r2SCAN+rVV10 predicts that cubic MgTeSe in #198 has a large-polaron mass m_pol (holes) of 0.769 m₀, a Fröhlich hole–LO-phonon coupling constant α of 0.73, a large hole polaron binding energy of 24.6 meV, a mean longitudinal optical phonon energy ħω_LO of 33 meV and an ε_static (polaron model input) of 11.6.

r2SCAN, with polar phonons by Feynman's polaron gives tetragonal strontium zinc tungstate in #87 a large-polaron mass m_pol (holes) of 1.590 m₀.

DFT-r2SCAN gives trigonal lithium zirconium nitride in #164 a large-polaron mass m_pol (holes) of 0.818 m₀, a Fröhlich αe of 1.69, a Fröhlich polaron binding energy for electrons of 126.6 meV, a Fröhlich hole–LO-phonon coupling constant α of 1.38 and a large hole polaron binding energy of 102.7 meV.